Q: What does r²SCAN give for O4PtTc (P21/c)?
A: The unit-cell volume (12 atoms) is 130.4 Å³.